Computed values

Q: What does PET-MAD-S 1.6 (machine-learned potential) give for Sc2Sb2Se3Te3 in Imm2?
A: The unit cell volume is 568.0 Å³ and the number of atoms in the cell is 20.